Computed values

trigonal Bi₃BaK₂O₉ (#164) by r2SCAN+rVV10 => plasma frequency along a 3.56 eV, plasma frequency along b 3.56 eV, plasma frequency along c 3.08 eV, highest plasma frequency of any direction 3.56 eV
cubic HgBiCs₂I₆ (#225) by r2SCAN+rVV10 => plasma frequency along a 2.47 eV, plasma frequency along b 2.47 eV, plasma frequency along c 2.47 eV, highest plasma frequency of any direction 2.47 eV